According to DFT (r2SCAN), Bi2Cu2O2TeSe [P4mm] (remark: signs depend on the cell's orientation) has a d15 coefficient of 12.0 pC/N, a d31 coefficient of 0.0 pC/N and a d33 coefficient of 7.7 pC/N.

According to DFT (r2SCAN), sodium platinum selenide (Na2PtSe2) [Cmc21] (remark: signs depend on the cell's orientation) has a d15 coefficient of -2.3 pC/N, a d24 coefficient of -2.5 pC/N, a d31 coefficient of -0.2 pC/N, a d32 coefficient of 0.2 pC/N and a d33 coefficient of 3.1 pC/N.

At the r²SCAN+rVV10 and r²SCAN level, ordered Hg0.5Zn0.5Te [Pmn21] (remark: signs depend on the cell's orientation) shows a d15 coefficient of 4.6 pC/N, a d24 coefficient of 6.4 pC/N, a d31 coefficient of 1.6 pC/N, a d32 coefficient of 0.3 pC/N and a d33 coefficient of -0.7 pC/N.